Computed values

Task: estimate the r2SCAN shifted to the HSE06 gap result for Li3AlSiO5 (Pna21, #33).
Answer: refractive index na at 589 nm 1.60, index of refraction for b-polarized light (589 nm) 1.59 and real part of the refractive index for E ∥ c at 589 nm 1.60